Calculated properties

Calculations on Se66Te16P10As8 glass with r²SCAN with HSE06's shift (remark: a learned potential made the glass) yield a refractive index at 1550 nm of 3.061.
With r²SCAN with HSE06's shift, we obtain for amorphous Sb55P15Te30 (remark: a learned potential made the glass) a refractive index at 1550 nm of 5.718.
Calculations on Te58Se22Ge10S10 glass with r²SCAN with HSE06's shift (remark: a learned potential made the glass) yield a refractive index at 1550 nm of 3.976.
Calculations on amorphous Ge26Sb21Se30Te23 with r²SCAN with HSE06's shift (remark: a learned potential made the glass) yield a refractive index at 1550 nm of 4.135.
Calculations on Se66Ge22Sb12 glass with r²SCAN with HSE06's shift (remark: a learned potential made the glass) yield a refractive index at 1550 nm of 2.620.
Calculations on Sb28Se25Ge24Te23 glass with r²SCAN with HSE06's shift (remark: a learned potential made the glass) yield a refractive index at 1550 nm of 4.458.
Calculations on Se54Sb46 glass with r²SCAN with HSE06's shift (remark: a learned potential made the glass) yield a refractive index at 1550 nm of 3.748.
Calculations on Ge40S37Si23 glass with r²SCAN with HSE06's shift (remark: a learned potential made the glass) yield a refractive index at 1550 nm of 3.107.
With r²SCAN with HSE06's shift, we obtain for amorphous Si47Te53 (remark: a learned potential made the glass) a refractive index at 1550 nm of 3.093.
With r²SCAN with HSE06's shift, we obtain for Te36As32Ge32 glass (remark: a learned potential made the glass) a refractive index at 1550 nm of 4.581.
Calculations on Se43Te28Ge22Sb7 glass with r²SCAN with HSE06's shift (remark: a learned potential made the glass) yield a refractive index at 1550 nm of 3.180.
With r²SCAN with HSE06's shift, we obtain for Se48Ge25In16Sb11 glass (remark: a learned potential made the glass) a refractive index at 1550 nm of 3.962.